1. orthorhombic calcium tin oxide (CaSnO3): DFT-r2SCAN heat capacity C$_{v}$ at 50 K 12.0 J/(mol K), heat capacity C$_{v}$ at 100 K 40.0 J/(mol K), heat capacity C$_{v}$ at 200 K 79.0 J/(mol K), heat capacity C$_{v}$ at 298 K 98.0 J/(mol K), heat capacity C$_{v}$ at 600 K 116.5 J/(mol K), heat capacity C$_{v}$ at 1000 K 121.5 J/(mol K)